Calculated properties

SCAN+rVV10 run on CaB2HfO6 in R-3c finished: volume of the conventional unit cell (hexagonal axes) = 669.8 Å³, number of atoms in the cell = 60, volume per atom = 11.16 Å³
PET-OMat-S (machine-learned potential) run on Zr₃AlC₂ MAX phase in P6₃/mmc, hexagonal finished: volume of the conventional unit cell (12 atoms) = 192.1 Å³, volume per atom = 16.01 Å³
LDA run on tetragonal NiCu₃ in P4/mmm, tetragonal finished: volume of the conventional unit cell = 42.76 Å³, number of formula units Z = 1
PET-OMat-S (machine-learned potential) run on orthorhombic K₂Te₃ (potassium tritelluride) in Pnma, orthorhombic finished: volume of the conventional unit cell = 789.1 Å³, number of atoms in the cell = 20
r2SCAN run on MoGe in Cmcm finished: volume of the conventional unit cell = 123.3 Å³, number of atoms in the cell = 8, volume per atom = 15.41 Å³
BLYP run on orthorhombic Sr₂Au₂Sb in Immm, orthorhombic finished: volume of the conventional unit cell = 304.4 Å³, number of atoms in the cell = 10
r2SCAN run on tetragonal MoPt₂Zn in P4/mmm, tetragonal finished: volume of the conventional unit cell = 58.72 Å³, number of atoms in the cell = 4, volume per atom = 14.68 Å³
r2SCAN run on trigonal PaPtSi in P3m1, trigonal finished: volume of the conventional unit cell = 58.50 Å³, number of formula units Z = 1
HSE06 run on tetragonal TaAu₆Sb in P4/mmm, tetragonal finished: volume of the conventional unit cell = 148.7 Å³, number of formula units Z = 1
HSE06 run on orthorhombic HfSc₃Ni₂ in Fmm2, orthorhombic finished: volume of the conventional unit cell (24 atoms) = 453.7 Å³
PBE run on LaPd2As2 in I4/mmm finished: volume of the conventional unit cell (Z = 2) = 199.0 Å³
r2SCAN+D3(BJ) run on monoclinic La₄Te₃SeS₂ in Pm, monoclinic finished: volume of the conventional unit cell = 347.7 Å³, number of atoms in the cell = 10, volume per atom = 34.77 Å³
r2SCAN run on orthorhombic SnO₂ (tin dioxide) in Pnma, orthorhombic finished: volume of the conventional unit cell (12 atoms) = 139.4 Å³
r2SCAN run on orthorhombic Hg₅O₄Br₂ in Ibam, orthorhombic finished: volume of the conventional unit cell (Z = 4) = 879.6 Å³
rev-vdW-DF2 run on trigonal MoTaSe₂Te₂ in P3m1, trigonal finished: volume of the conventional unit cell = 141.7 Å³, number of atoms in the cell = 6
HSE06 run on orthorhombic RaCu₂O₄ in Cmmm, orthorhombic finished: volume of the conventional unit cell (14 atoms) = 233.4 Å³, volume per atom = 16.67 Å³